Calculated properties

| Compound | Symmetry | Case | Functional | Remark | Result |
|---|---|---|---|---|---|
| ordered MgTe0.25Se0.75 | R3m | selenium vacancy (V(Se)), 3a site at (0, 0, 0.55) | r2SCAN+rVV10 with HSE06 band edges | further charges may be stable | zero-phonon line energy E_ZPL for capture of an electron by the defect with charge +2 1.30 eV; E_rel (e⁻ capture at q = +2) 1.03 eV; mean energy of the phonons coupled to electron capture by a center of charge +2 13 meV; Huang–Rhys factor (lower bound) for electron capture in the +2 charge state 77.3; configuration-coordinate crossing-point barrier for electron capture by the +2 charge state 0.02 eV |
| bismuth tantalum oxide (Bi7Ta3O18) | P1 | tin dopant on a bismuth site (Sn(Bi)), 1a site at (0.9, 0.7, 0.41) | r2SCAN with HSE06 band edges | - | zero-phonon line energy E_ZPL for capture of an electron by the defect with charge 0 2.31 eV; E_rel (e⁻ capture at q = 0) 0.92 eV; mean energy of the phonons coupled to electron capture by a center of charge 0 55 meV; Huang–Rhys factor (lower bound) for electron capture in the 0 charge state 16.5; configuration-coordinate crossing-point barrier for electron capture by the 0 charge state 0.53 eV; free-to-bound emission peak (radiative electron capture, initial q = 0) 1.39 eV |